First-principles data

compound & symmetry & system & theory & remark & result \\
\hline
intermetallic TiNbCr4 & F-43m, no. 216 & - & DFT-r2SCAN & - & lowest optical phonon frequency at Γ (imaginary shown as negative) 210.9 cm-1 \\
Mg3Al14O24 (magnesium aluminum oxide) & Cm, no. 8 & - & DFT-r2SCAN & - & energy above the convex hull 21 meV/atom; cohesive energy 6.27 eV per atom; crystallographic density Dx 3.61 g/cm3 \\
intermetallic HfCuSn2 & P4/nmm, no. 129 & - & DFT-r2SCAN & - & mean atoms-in-molecules (AIM) basin volume for Hf 16.1 Å3; mean atoms-in-molecules (AIM) basin volume for Cu 14.7 Å3; mean atoms-in-molecules (AIM) basin volume for Sn 24.1 Å3 \\
monoclinic AlNbO4 & - & uniaxial strain ∥ [010]: -0.8% & r2SCAN+rVV10 & doubtful & CBM effective mass 1.36 mₑ \\